Simulation summary

| compound | space group | system | functional | result |
|---|---|---|---|---|
| cubic LaPd(211) | Pm3̄m, cubic | - | r²SCAN | work function 2.81 eV |
| TiVCP | P-6m2 | - | r²SCAN | cell volume per atom 11.7 Å³/atom |
| rhombohedral LaNi₄As₂ | R3̄m, rhombohedral | - | r²SCAN | ρ × λ (worst axis) 43.2 ×10⁻¹⁶ Ω m² |
| Zn2Ge3O8 | C2/m | (100) surface, 4.8 Å film | MACE-MPA-0 (machine-learned potential) | surface energy γ 0.60 J/m2 |